Calculated properties

When monoclinic intermetallic Nb2V4Mo3 [C2/m] is calculated with r2SCAN, the plasma frequency is 5.15 eV, the rms Fermi velocity is 3.93 ×10⁵ m/s, the resistivity times mean free path is 8.26 ×10⁻¹⁶ Ω m², the lowest plasma frequency is 4.98 eV, the highest plasma frequency is 5.30 eV and the resistivity times mean free path along best axis is 8.00 ×10⁻¹⁶ Ω m².
We ran r2SCAN on hexagonal intermetallic ScZrPt6 [P6_3/mmc] and found that its density is 16.89 g/cm³, its energy above competing phases is 33 meV/atom, its cohesive energy is 6.57 eV/atom and its states at Fermi level is 0.61 per eV per atom.